Calculated properties

crystal & space group & system & method & theoretical band gap [eV] & lab value \\
\hline
MnFeNi6 & P4/mmm & -0.75% biaxial strain in the (001) plane & DFT-PBE & 0.0 & - \\
Sb2AlP3 & I-4m2, no. 119 & - & hybrid DFT (HSE06) & 0.0 & - \\
BAlP2 & R3m, no. 160 & - & HSE06@PBE & 1.2 & - \\
rock-salt sodium iodide & - & at 0.5 GPa & HSE06@PBE & 4.7 & NaI (Fm-3m) at ambient pressure: band gap 5.9 eV (300 K, Tl-activated scintillator) \\